Simulation summary

PBEsol gives Sn₉Si₂C in P3m1 a unit cell volume (12 atoms) of 343.2 Å³.